Computed values

With r²SCAN+rVV10, we obtain for the Fddd TiSi₂(001)/I4₁/a BaMoO₄(001) interface (remark: this method failed a lab check: work of separation) a work of separation of 1.24 J/m2.
Calculations on orthorhombic Ca-Mg-Rh compound Ca₂MgRh₂ (Immm, No. 71) with r²SCAN yield a V/N of 21.3 Å³/atom.
With r²SCAN, we obtain for CaLa6In5 (Immm) an interband imaginary permittivity ε″ at 3 eV of 11 and an interband imaginary permittivity ε″ at 5 eV of 6.9.
Calculations on the C2/c Y₂SiO₅(201̄)/Cmcm CaSO₄(001) heterojunction with r²SCAN+rVV10 with HSE06 band edges yield a valence band lineup (film measured from the substrate) of 0.85 eV and a conduction band lineup (film measured from the substrate) of -0.80 eV.
With r²SCAN, we obtain for monoclinic CaMg₂Al₂N₄ (calcium magnesium aluminum nitride) (Cm, No. 8) a stiffness coefficient c11 of 229 GPa, a stiffness coefficient c12 of 74.8 GPa, a stiffness coefficient c13 of 105 GPa, a stiffness coefficient c22 of 290 GPa, a stiffness coefficient c23 of 72.4 GPa and a stiffness coefficient c33 of 236 GPa.
Calculations on tetragonal La-Zn-Ga compound LaZnGa₆ (P4/mmm, No. 123) with r²SCAN yield an unsigned quadrupole coupling constant (QCC) of Zn of 0.647 MHz and a highest NQR transition frequency for Zn of 0.194 MHz.
With HSE06+D3, we obtain for tetragonal CHN (at 1.5 GPa) a calculated lowest direct bandgap of 8.296 eV.
Calculations on CmTiO3Cl (C2/m) with r²SCAN yield a density of states effective mass for electrons of 11 m₀, an electron effective density of states (Nc) at room temperature of 9.1e+20 cm⁻³, an energy separation to the next conduction band of the same spin of 0.12 eV, a mh of 9.8 m₀, a density of states effective mass of holes of 9.1 m₀ and a valence-band effective DOS at room temperature of 6.9e+20 cm⁻³.
With r²SCAN, we obtain for 2H-AgGaO₂ a stiffness coefficient c11 of 259 GPa, a stiffness coefficient c12 of 94.9 GPa, a stiffness coefficient c13 of 79.8 GPa, a stiffness coefficient c33 of 449 GPa and a stiffness coefficient c44 of 13.8 GPa.
Calculations on W2SiGe (Pmmm) (on the lattice of Ti2SiGe) with r²SCAN yield a mean NN distance of 2.622 Å and an average W-site bond length (12 nearest neighbors) of 2.802 Å.
With r²SCAN + spin-orbit coupling, we obtain for monoclinic PaO(PO₄) (C2/c, No. 15) a r2SCAN+SOC band gap of 3.12 eV.
With r²SCAN, we obtain for rhombohedral CaSnF₆ (calcium tin fluoride) (R3̄, No. 148) (for T = 300 K) a κL,a of 1.2 W/(m K), a lattice thermal conductivity along the b axis of 1.2 W/(m K) and a LTC along the c-axis of 1.5 W/(m K).